Calculated properties

compound & symmetry & theory & result \\
\hline
EuPd$_2$Si$_2$ & No. 139 & BLYP & unit-cell volume (Z = 2) 191.3 Å³ \\
C3IN & P21/m & PET-OMat-S+D3(BJ) (machine-learned potential) & unit-cell volume 210.4 Å³; number of formula units Z 2 \\
Al$_4$NPAs$_2$ & No. 121 & HSE06 & unit-cell volume (Z = 2) 292.9 Å³; volume per atom 18.31 Å³ \\
LaScSe2 & P4/mmm & LDA & unit-cell volume (Z = 1) 94.32 Å³; volume per atom 23.58 Å³ \\
krypton (Kr) & No. 225 & rVV10 & unit-cell volume (4 atoms) 169.8 Å³ \\
Sr$_6$YGa(BO$_3$)$_6$ & No. 148 & r²SCAN & unit-cell volume (hexagonal axes, Z = 3) 1175 Å³ \\
α-quartz silica & No. 152 & rev-vdW-DF2 & unit-cell volume (Z = 3) 111.2 Å³ \\
CsCl-type YCu & - & PET-OMAD-S (machine-learned potential) & unit-cell volume 40.14 Å³; number of formula units Z 1 \\
TaNbC$_2$ & No. 123 & PBEsol & unit-cell volume 43.86 Å³; number of formula units Z 1; volume per atom 10.96 Å³ \\
Sn$_3$S$_2$Se & No. 164 & PBE & unit-cell volume 158.3 Å³; number of atoms in the cell 6 \\
ordered Mg$_{0.25}$Zn$_{0.25}$Cd$_{0.5}$S$_{0.5}$Se$_{0.5}$ & No. 6 & r2SCAN+rVV10 & unit-cell volume 195.8 Å³; number of atoms in the cell 8 \\
Nb3Au & Pm-3n & LDA & unit-cell volume 135.7 Å³; number of atoms in the cell 8 \\
antifluorite lithium selenide & No. 225 & r²SCAN & unit-cell volume (Z = 4) 216.8 Å³ \\
gadolinium oxychloride (GdOCl) & No. 166 & r²SCAN & unit-cell volume (hexagonal axes) 372.8 Å³; number of atoms in the cell 18 \\
CoNi$_2$Si$_6$ & No. 164 & SevenNet-l3i5 (machine-learned potential) & unit-cell volume (9 atoms) 118.0 Å³; volume per atom 13.12 Å³ \\
AlB2-type ScZn$_2$ & - & PET-OMat-S (machine-learned potential) & unit-cell volume (Z = 1) 52.70 Å³; volume per atom 17.57 Å³ \\
ordered Sn$_{0.875}$Si$_{0.125}$ & No. 160 & PBEsol & unit-cell volume (hexagonal axes) 789.1 Å³; number of atoms in the cell 24 \\
hafnium diantimonide (HfSb$_2$) & No. 129 & HSE06 & unit-cell volume (6 atoms) 143.9 Å³ \\
ZnGeAs2 & R3m & LDA & unit-cell volume (hexagonal axes) 263.9 Å³; number of formula units Z 3 \\
chalcostibite-type copper antimony diselenide & - & r2SCAN+D4 & unit-cell volume (16 atoms) 377.1 Å³ \\
ordered In$_{0.5}$Al$_{0.5}$Se$_{0.5}$S$_{0.5}$ & No. 46 & r²SCAN & unit-cell volume (16 atoms) 389.9 Å³ \\
Ti$_6$HfNb$_2$In$_3$ & No. 65 & MACE-MPA-0 (machine-learned potential) & unit-cell volume (24 atoms) 452.5 Å³; volume per atom 18.85 Å³ \\
MgPtO$_2$ & No. 12 & HSE06 & unit-cell volume 87.68 Å³; number of atoms in the cell 8; volume per atom 10.96 Å³ \\
SnPbSi$_3$Ge$_5$ & No. 1 & PBEsol & unit-cell volume 242.3 Å³; number of atoms in the cell 10 \\
dolomite-type MgCdC2O6 & R-3 & MACE-MPA-0 (machine-learned potential) & unit-cell volume (hexagonal axes, 30 atoms) 322.2 Å³ \\
Na$_5$CuPoO$_2$ & No. 123 & r²SCAN & unit-cell volume 188.6 Å³; number of atoms in the cell 9 \\
magnesium silicon nitride (MgSiN$_2$) & No. 160 & PBEsol & unit-cell volume (hexagonal axes) 130.2 Å³; number of formula units Z 3 \\
Ta4ZrRh & P4/mmm & HSE06 & unit-cell volume (6 atoms) 107.9 Å³; volume per atom 17.98 Å³ \\
Zr$_3$Nb$_2$Ge$_3$ & No. 193 & r²SCAN & unit-cell volume 297.6 Å³; number of formula units Z 2 \\
WPdSi & Cm & PET-OMAD-S (machine-learned potential) & unit-cell volume (24 atoms) 342.9 Å³; volume per atom 14.29 Å³ \\
ordered FeCoPd$_2$As$_{1.5}$P$_{0.5}$ & No. 42 & r²SCAN & unit-cell volume (48 atoms) 648.1 Å³; volume per atom 13.50 Å³ \\
TiSi$_3$C$_4$ & No. 156 & PET-MAD-S 1.6+D3(BJ) (machine-learned potential) & unit-cell volume (Z = 2) 173.9 Å³; volume per atom 10.87 Å³ \\